compound	symmetry	system	functional	remark	result	expt.
orthorhombic Rb5Te2I2	#64	-	r²SCAN+rVV10	-	μ_0M_s 0.029 T	-
trigonal tellurium (11-20)	#152	outermost layer 2 Te, subsurface Te, from the bulk band edges	r²SCAN+rVV10	-	surface electron affinity 4.35 eV	Te (hexagonal, P3121): surface electron affinity = 4.44 eV
tetragonal NdNi2Sn2	#129	-	r2SCAN	4f levels left out	theoretical band gap with SOC 0.00 eV	-
orthorhombic Sr3In4Pb	#63	-	r2SCAN	-	elastic stiffness C44 23.7 GPa; elastic stiffness C55 27.1 GPa; elastic stiffness C66 22.9 GPa	-
monoclinic KSn5Br11	#12	-	r²SCAN+rVV10	-	electric field gradient Vzz at K 1.48 ×10²¹ V/m²; K quadrupolar asymmetry parameter ηQ 0.70; magnitude of the K quadrupole coupling constant 2.16 MHz; highest ν_NQR(K) 1.16 MHz	-
rhombohedral zinc cyanamide	#166	-	r2SCAN	-	εs 16.3	-
orthorhombic LiNdTi2O6	#26	-	r2SCAN	-	bulk modulus B0 142 GPa	-
tetragonal GdRh2Si2	#139	-	r2SCAN	-	perceptual lightness L* 77; redness (a*) -3; yellowness (b*) 9; CIELAB chroma C* 10	-